First-principles data

* Cs2Ge2S5 in C2/c: r²SCAN+rVV10 unit cell volume (Z = 8) 2236 Å³, volume per atom 31.06 Å³
* tetragonal Mn₂Mg₂N in P4/mmm, tetragonal: TPSS unit cell volume 70.71 Å³, number of atoms in the cell 5, volume per atom 14.14 Å³